Calculated properties

r2SCAN meta-GGA predicts that Sr2ZnInO5 (Cmc2_1) has an average volume per atom of 13.6 A^3/atom. r2SCAN meta-GGA gives Cd3BeS2Te2 (R3m) a hole effective mass mh* harmonically averaged over directions of 0.298 m_e. r2SCAN+rVV10 gives Y6AlSb2 (P-62m) a net spin moment of 0.66 μ_B/atom. HSE06 hybrid DFT predicts that Cr6SnP (Pm-3) has an average volume per atom of 12.3 A^3/atom. r2SCAN+rVV10 predicts that Sr2NpTe4 (Pbam) has a magnitude of e²qQ/h at the Sr site of 22.0 MHz and a highest Sr NQR frequency of 3.48 MHz. dielectric-dependent PBE0 predicts that an amorphous La0.9Zr0.1O0.94N0.4/GaN gate stack (remark: a learned potential made the glass) has a calculated insulator bandgap Eg of 3.145 eV. r2SCAN meta-GGA gives Ni2PdZn8 (Cmmm) a CIE L* of 79, a CIE a* of 8, a yellowness (b*) of 5 and a chroma C* of 9. r2SCAN meta-GGA gives Pd2CuZn8 (P-1) a N_4d(EF) of Pd in states/(eV·Pd atom) of 0.13, a N_3d(EF) of Cu in states/(eV·Cu atom) of 0.080 and a N_3d(EF) of Zn in states/(eV·Zn atom) of 0.006.